DFT results

At the r2SCAN+rVV10 level, Br8 Ca2 Np1 Rb1 (No. 10) shows an energy above the convex hull of 81 meV atom⁻¹, a cohesive energy of 3.91 eV/atom, a crystallographic density Dx of 4.07 g/cc and a formation enthalpy with spin-orbit coupling of -2.048 eV/atom.

At the r2SCAN level, In1 Pd1 Sr1 (No. 57) shows a Sr 4d partial density of states at the Fermi level per eV per Sr atom of 0.37, a Pd 4d partial density of states at the Fermi level per eV per Pd atom of 0.14, an In 5s partial density of states at the Fermi level per eV per In atom of 0.064 and an In 5p partial density of states at the Fermi level per eV per In atom of 0.56.

At the r2SCAN level, Sc2NiGa5 (I4/mmm) shows an average Bader volume of Sc of 10.8 Å^3, an average Bader volume of Ni of 16.5 Å^3 and an average Bader volume of Ga of 17.9 Å^3.

At the r2SCAN+rVV10 with HSE06 band edges level, the Pbca ZnSb(010)/I-42d CuGaSe2(101) heterojunction shows a valence-band edge of ZnSb above that of CuGaSe2 of 0.46 eV.

According to r2SCAN+U+rVV10, Ni3 O14 P4 (No. 2) has an average Bader volume of Ni of 8.9 Å^3, an average Bader volume of P of 2.8 Å^3 and an average Bader volume of O of 13.9 Å^3.

According to r2SCAN+U, Ba1 Ca1 Co2 Fe2 O7 (No. 1) has a 5p orbital population per Ba atom (occupied states) of 5.9, a Ba 5p-band center vs. VBM (occupied states) of -12.25 eV, a 3d orbital population per Co atom (occupied states) of 7.2, a Co 3d-band center vs. VBM (occupied states) of -2.86 eV, a 3d orbital population per Fe atom (occupied states) of 5.8 and a Fe 3d-band center vs. VBM (occupied states) of -6.16 eV.

At the LDA level, ordered Sc2In0.5Ga0.5N (No. 187) (remark: doubtful: it includes the strain energy of another functional's geometry) shows an E_f of -1.49 eV/atom.

At the r2SCAN+U level, Ba1 Mn2 O7 Ti2 (No. 44) shows a calculated dE_g^dir/d ln V of 2.39 eV, a logarithmic derivative of the magnetic moment with respect to volume of 0.10 and an inverse volume compressibility of 94.6 GPa.

According to r2SCAN+U, Al1 Cr1 Mo1 O6 (No. 102) has a 3p orbital population per Al atom (occupied states) of 0.6, an Al 3p-band center vs. VBM (occupied states) of -5.19 eV, a 3d orbital population per Cr atom (occupied states) of 4.0, a Cr 3d-band center vs. VBM (occupied states) of -2.39 eV, a 4d orbital population per Mo atom (occupied states) of 3.2 and a Mo 4d-band center vs. VBM (occupied states) of -5.36 eV.

At the r2SCAN level, Ag1 Si4 Ti4 (No. 12) shows a L* value of 75, an a* (CIELAB colour) of 1, a CIELAB b* of 6 and a chroma (C*ab) of 6.

According to an independent-particle absorption spectrum (r2SCAN+rVV10, shifted to G0W0's gap), Li1 S4 V1 W1 (No. 51) (gap: G0W0, wavelength: 589, thickness: 30) has a calculated blueshift of the optical absorption onset from the electronic band gap of 0.41 eV, a refractive index n (λ = 589 nm) of 4.10 and a double refraction for 589 nm light of 1.504.

At the r2SCAN+rVV10 level, As2 Br12 Cs5 (No. 166) shows an E_f of -1.31 eV/atom.

According to r2SCAN, Er1 H1 O2 (No. 11) has a high-frequency dielectric constant of 3.49, a refractive index n of 1.87, a refractive index anisotropy (Δn) of 0.066, a normal-incidence reflectivity from ε∞ of 0.092, an αel of 4.58 Å³ per formula unit and a largest ωLO among the polar modes of 3816 cm-1.

According to r2SCAN+rVV10 with HSE06 band edges, the bromine self-interstitial in Br7 Cs2 Ge2 Rb1 (No. 12) (remark: further charges may be stable) has an acceptor level (-1/0) above Ev of 0.21 eV and an acceptor level (-1/0) below Ec of 1.56 eV.

At the HSE06 level, Cs2 S3 Si1 (No. 12) (+2% uniaxial deformation along [100]) shows a calculated energy band gap of 4.05 eV.

At the r2SCAN+rVV10 level, GeOSe (C2) shows a calculated smallest direct band-gap energy Eg,dir of 2.24 eV.

According to r2SCAN, ordered Cd0.5Zn0.5O (No. 4) has an E_f of -1.35 eV/atom.

At the r2SCAN level, Bi1 Ga1 Ni2 Ti2 (No. 122) (at a temperature of 300 K) shows a lattice thermal conductivity of 8.6 W/(m·K), an isotopically pure κph of 8.8 W/(m·K), a polycrystalline lattice thermal conductivity (100 nm grain size) of 4.5 W/(m·K), a lattice thermal diffusivity of 3.8 mm²/s, a CV of 2.30 MJ/(m³ K) and a heat-capacity-weighted anharmonic linewidth (% of frequency) of 0.62.

According to DD-r2SCANH, O2 Sn1 (No. 227) has a calculated energy band gap of 5.02 eV. Measurements on O2 Sn1 (P42/mnm) find a band gap of 3.6 eV (n-type).

According to r2SCAN+rVV10, In2 S5 (No. 15) has an effective mass mn* for electrons 15° away from the a axis of 0.32 m0 and an electron effective mass perpendicular to that direction of 0.47 m0.

According to r2SCAN, Ge5 La5 Si2 (No. 12) has a volume of 25.1 Å^3/atom.

According to r2SCAN, B1 Ni1 Ta4 (No. 124) has a bulk modulus of 243 GPa.

At the r2SCAN+rVV10 level, Ag1 I3 Te1 (No. 1) shows a Te–I nearest-neighbor distance of 2.77 Å and an Ag–I nearest-neighbor distance of 2.79 Å.

According to HSE06, a substitutional antimony impurity at the tellurium site in sphalerite-type CdTe (remark: further charges may be stable) has a donor level (0/+1) above Ev of 0.07 eV, a donor level (0/+1) below Ec of 1.51 eV, an acceptor level (-1/0) above Ev of 0.43 eV and an acceptor level (-1/0) below Ec of 1.15 eV. As measured, CdTe (F-43m) has a defect level above the valence band of 0.262 eV (for Sb, acceptor, probably Te site, conductivity vs temperature) and a defect level above the valence band of 0.28 eV (for Sb, acceptor, Te site, Hall effect vs temperature).

According to r2SCAN, YScO3 (R3c) has a bulk modulus of 157 GPa.

According to LAK, Al1 Cd1 Mg1 Sc1 (No. 139) (remark: doubtful: it includes the strain energy of another functional's geometry) has a mixing enthalpy with respect to I4/mmm Mg2ScCd and I4/mmm Al2ScCd of 37.74 meV atom⁻¹.

At the r2SCAN level, Bi1 C2 Ti4 Zn1 (No. 187) shows a 6s orbital population per Bi atom (occupied states) of 1.7, a Bi 6s-band center vs. EF (occupied states) of -12.03 eV and a 6p orbital population per Bi atom (occupied states) of 3.5.

At the r2SCAN level, Sc2 Sn1 (No. 194) shows a Sc 3d partial density of states at the Fermi level per eV per Sc atom of 0.58, a Sn 5s partial density of states at the Fermi level per eV per Sn atom of 0.010 and a Sn 5p partial density of states at the Fermi level per eV per Sn atom of 0.080.

According to r2SCAN with HSE06 band edges, a substitutional magnesium impurity at the copper site in Cu2 S2 Se1 Si1 (No. 44) (under the most favorable growth conditions for the defect) has a defect formation energy with EF halfway between the VBM and CBM of 0.93 eV.

At the HSE06 level, RbK2Cu2Cl7 (I4/mmm) shows a size of the largest magnetic moment inside any copper atomic sphere of 0.69 Bohr magnetons.

At the r2SCAN level, ScLa2Y (I-4m2) shows a volume of 32.9 Å^3/atom.

According to PBEsol+DMFT, Al1 Co1 Mn2 (No. 216) (-1% uniaxial deformation along [001]) has a highest long-lived on-site d-electron moment in the paramagnetic (PM) phase of 3.153 Bohr magnetons and a largest instantaneous d-shell magnetic moment of 3.411 Bohr magnetons.